Formula; Space group; Theory; Result
WNb; P21/m; MACE-MPA-0 (machine-learned potential); "volume of the conventional unit cell 68.14 Å³; number of formula units Z 2; volume per atom 17.04 Å³"
InNbO4; Cmmm; r2SCAN+D3(BJ); conventional cell volume (12 atoms) 147.2 Å³